DFT results

Within r²SCAN, MgNi$_{3}$Ga$_{2}$ in P6/mmm is found to have a reflectance at 450 nm of 49 %, a reflectance at 550 nm of 56 %, a reflectance at 633 nm of 61 % and a reflectance at 650 nm of 62 %.

Within r²SCAN, the Zn 2p core level of ZnTe in F-43m (reference: zinc, in space group 194) is found to have an electron binding energy with the valence band edge E$_{v}$ taken as zero of 1021.61 eV, a core-level shift of -0.19 eV, an initial-state term of the binding energy shift ΔE$_{B}$ of -1.06 eV and a screening contribution to ΔE$_{B}$ of 0.88 eV.

Within r²SCAN, K$_{2}$Na$_{2}$Eu$_{4}$Nb$_{2}$O$_{13}$ in C2/c is found to have a spontaneous magnetization of 0.82 T.

ScInS$_{2}$ in P6$_{3}$/mmc was studied in r²SCAN, where its per-atom electron population of the occupied Sc(3d) states equals 1.6, its per-atom electron population of the occupied In(5s) states equals 1.7, its VBM-referenced center of mass of the occupied In 5s partial DOS equals -3.65 eV, its per-atom electron population of the occupied In(5p) states equals 1.0, its per-atom electron population of the occupied S(3p) states equals 4.8 and its VBM-referenced center of mass of the occupied S 3p partial DOS equals -3.36 eV.